crystal & space group & functional & Pugh's ratio B/G & speed of longitudinal sound waves [km s⁻¹] & transverse sound velocity [km s⁻¹] & Debye sound velocity v$_D$ [km s⁻¹] & characteristic Debye temperature Θ [K] & minimum lattice contribution to the thermal conductivity [W m⁻¹ K⁻¹] \\
\hline
ZnB9N & R-3m & DFT-r2SCAN & 1.33 & 11.3 & 6.92 & 7.64 & 1147 & 3.6 \\